Calculated properties

With PET-OMAD-S (machine-learned potential), we obtain for Ga3 La1 Sc2 (P4/mmm) (biaxial ε∥ = -1.6%, (001) plane) a mean atomic volume of 20.1 Å3/atom.

Calculations on Al1 Pt3 (I4/mmm) with DFT (r2SCAN) yield a mean atomic volume of 14.9 Å3/atom.

Calculations on C15b Laves phase CaMgNi4 with DFT (r2SCAN) yield a mean atomic volume of 14.0 Å3/atom.

Calculations on Cl2 Li2 Se2 Sn1 (R-3m) with DFT (r2SCAN) yield a mean atomic volume of 24.2 Å3/atom.

Calculations on RhC6N6H3 (P-31m) with DFT (r2SCAN) yield a mean atomic volume of 13.6 Å3/atom.

With DFT (r2SCAN), we obtain for Ta2 Tc1 (I4/mmm) a mean atomic volume of 16.6 Å3/atom.

With DFT (r2SCAN), we obtain for FeSb2O6 (P42/mnm) a mean atomic volume of 11.5 Å3/atom.

With r2SCAN+rVV10, we obtain for Np2 Pa1 Rb2 S6 (C2/m) a mean atomic volume of 30.8 Å3/atom.

Calculations on Cl1 Ge1 I3 (Pmn2_1) with r2SCAN+rVV10 yield a mean atomic volume of 42.3 Å3/atom.

Calculations on Fe1 Mn1 (Pmma) with DFT (r2SCAN) yield a mean atomic volume of 13.3 Å3/atom.

With DFT (r2SCAN), we obtain for Hf6Te2S (P-3m1) a mean atomic volume of 22.0 Å3/atom.

Calculations on As4 Ga3 In4 Sb3 (R3m) (biaxial ε∥ = +2%, (0001) plane) with MACE-MPA-0 (machine-learned potential) yield a mean atomic volume of 30.6 Å3/atom.